First-principles data

We ran HSE on Ca5Cd4Al (P4/mmm) and found that its unit cell volume is 282.2 Å³ and its number of formula units Z is 1.
When Nowotny–Juza LiZnP is calculated with LDA, the unit cell volume is 176.5 Å³ and the number of formula units Z is 4.
We ran rev-vdW-DF2 on HfPtS3Te (P3m1) and found that its unit cell volume is 137.1 Å³, its number of atoms in the cell is 6 and its volume per atom is 22.85 Å³.
When Pb6S5Se (C2/m) is calculated with SevenNet-l3i5 (machine-learned potential), the unit cell volume is 662.4 Å³ and the number of formula units Z is 2.
We ran LDA on Pb3Sn2S2Te3 (R3m) and found that its unit cell volume (hexagonal axes, Z = 3) is 868.0 Å³.
When MnCo3Ni3 (P63/m) is calculated with MEAM (force field), the unit cell volume (Z = 2) is 156.7 Å³.
We ran r²SCAN on LaZr6Ni7In3Bi4 (R3) and found that its unit cell volume (hexagonal axes) is 1283 Å³, its number of atoms in the cell is 63 and its volume per atom is 20.37 Å³.
When Mg4SSeTe2 (P4mm) is calculated with PET-OMAD-S (machine-learned potential), the unit cell volume is 180.1 Å³, the number of formula units Z is 1 and the volume per atom is 22.52 Å³.
When ScSeCl (F-43m) is calculated with rSCAN, the unit cell volume (12 atoms) is 270.1 Å³ and the volume per atom is 22.51 Å³.
We ran r2SCAN+D4 on Lu2CI2 (P-3m1) and found that its unit cell volume is 128.0 Å³ and its number of atoms in the cell is 5.
We ran HSE on HfZn2Si (P4/mmm) and found that its unit cell volume is 62.90 Å³, its number of formula units Z is 1 and its volume per atom is 15.73 Å³.
When MgMoCo (Pm) is calculated with r²SCAN, the unit cell volume (78 atoms) is 1282 Å³.
We ran r²SCAN on anti-Ruddlesden-Popper Ca4Sb2O (I4/mmm) and found that its unit cell volume (14 atoms) is 357.5 Å³ and its volume per atom is 25.54 Å³.
When YAlCO (P63mc) is calculated with GGA-PBEsol, the unit cell volume (Z = 2) is 105.6 Å³.
We ran r2SCAN+rVV10 on C14H12Co3N2O12 (P-1) and found that its unit cell volume is 392.2 Å³ and its number of atoms in the cell is 43.
We ran GGA-PBEsol on Zr4C2AsSe (P-6m2) and found that its unit cell volume (Z = 1) is 127.9 Å³.
When NaMgAuSnO4 (P21/c) is calculated with r²SCAN, the unit cell volume is 394.9 Å³ and the number of formula units Z is 4.
We ran HSEsol on Ba3Ho2P4S16 (Pbcn) and found that its unit cell volume (100 atoms) is 2426 Å³.
When Ca2SrUO6 (R-3) is calculated with MACE-MPA-0 (machine-learned potential), the unit cell volume (hexagonal axes, 30 atoms) is 487.5 Å³.
When BaSr3O4 (Pm-3m) is calculated with rigid-ion Morse (force field), the unit cell volume is 144.4 Å³ and the number of formula units Z is 1.
We ran r²SCAN on Na3Bi2MnS6 (C2/m) and found that its unit cell volume is 533.5 Å³ and its number of formula units Z is 2.
When Co2HfGe2 (I4/mmm) is calculated with PET-OMat-S (machine-learned potential), the unit cell volume is 145.3 Å³ and the number of formula units Z is 2.
We ran r²SCAN on Ti5In (P-62m) and found that its unit cell volume (6 atoms) is 107.1 Å³.
We ran r²SCAN on Cu2Ta4O11 (C2/c) and found that its unit cell volume is 833.7 Å³, its number of atoms in the cell is 68 and its volume per atom is 12.26 Å³.